When Ba₂La₂Se₅ (barium lanthanum selenide) (space group Cmcm) is calculated with DD-RSH-CAM with spin-orbit coupling, the calculated excess of the least direct gap over the band gap by DD-RSH-CAM is 0.18 eV. When K₂AgNbS₄ (potassium silver niobium sulfide) (space group Fddd) is calculated with DD-RSH-CAM with spin-orbit coupling, the calculated excess of the least direct gap over the band gap by DD-RSH-CAM is 0.00 eV. We ran DD-RSH-CAM with spin-orbit coupling on Ag2CdSnSe2S2 (space group C2) and found that its calculated excess of the least direct gap over the band gap by DD-RSH-CAM is 0.00 eV. We ran DD-RSH-CAM with spin-orbit coupling on chalcopyrite AlLiTe₂ and found that its calculated excess of the least direct gap over the band gap by DD-RSH-CAM is 0.00 eV.